DFT results

Na10O3Br4 (space group I4/mmm) by DFT (r2SCAN) => energy above the convex hull 1 meV per atom, cohesion energy 3.03 eV per atom, mass density 2.95 g cm⁻³
Cs2NiO2 (space group I4/mmm) by r²SCAN+U+rVV10 => square root of the c-axis mean-square displacement (MSD) of Cs at 298 K 0.148 Å, u_rms of Cs perpendicular to c at 298 K 0.144 Å, square root of the c-axis mean-square displacement (MSD) of Ni at 298 K 0.140 Å, u_rms of Ni perpendicular to c at 298 K 0.134 Å, square root of the c-axis mean-square displacement (MSD) of O at 298 K 0.143 Å, u_rms of O perpendicular to c at 298 K 0.170 Å
SrSnO3/BaTi0.25Ge0.75O3 interface, (001) orientation, at the in-plane lattice constant of BaTi0.25Ge0.75O3 by a dielectric-dependent hybrid + SOC (remark: this method failed a lab check: barrier for electrons) => conduction band lineup (BaTi0.25Ge0.75O3 measured from SrSnO3) -0.519 eV
LaCaSiI3 (space group P-3m1) by DFT (r2SCAN) => lowest principal plasma energy 0.00 eV, second-highest principal plasma energy divided by the highest 1, fraction of incident solar radiation absorbed by a flat surface 72 %, visible light transmittance of a film 200 nm thick 8 %, plasmonic FOM (−Re ε/Im ε) at 555 nm 0.00, reflectance R at λ = 555 nm 14 %
ordered CaMgGe0.5Si0.5 (space group P4mm), lithium replacing magnesium (Li_Mg), in the growth that favours it most by r²SCAN with HSE06 band edges => defect formation energy E^f for a mid-gap Fermi level -0.13 eV
ordered AgAl0.5Ga0.5S2 (space group I-4), 1 + 1 superlattice by DFT-PBEsol => atomic volume 21.0 A^3/atom
RuThSi3 (space group I4mm) by DFT (r2SCAN) => shortest Ru–Si bond length 2.35 Å, shortest Th–Si bond length 3.08 Å
Al5MoTi2 (space group I4/mmm) by DFT-PBEsol => DOS near E_F (about ±0.2 eV) 0.712 states/eV per atom, G_Hill 59.61 GPa, isotropic Young's modulus in the Voigt–Reuss–Hill (VRH) scheme 155.5 GPa, elastic stiffness coefficient c11 158.1 GPa, elastic stiffness coefficient c12 121.7 GPa, elastic stiffness coefficient c13 114.4 GPa
Sc3As (space group Pnma) by DFT (r2SCAN) => free-carrier plasma energy without interband screening 1.13 eV, lowest of the three principal unscreened plasma energies 0.92 eV, lowest plasmon energy 15.60 eV, plasmonic FOM (−Re ε/Im ε) at 633 nm 0.00, solar absorptance of an opaque sample 51 %, visible light transmittance of a 10 nm film 38 %
Ga2RbCsAs2O7 (space group Imm2) by DFT (r2SCAN) => energy above the convex hull 9 meV per atom, cohesion energy 4.35 eV per atom, mass density 4.10 g cm⁻³
NiMnO3H (space group Cmc2_1), at 600 K by r²SCAN+U => median free path ℓ of the phonons that carry heat 16 nm, median group speed of heat-conducting phonon modes 3.6 km s⁻¹, thermal-conductivity-weighted median phonon lifetime 4.0 ps
La6Co2Pt (space group P-31m) by r²SCAN+rVV10 => shortest La–Co bond length 2.75 Å, shortest La–Pt bond length 2.91 Å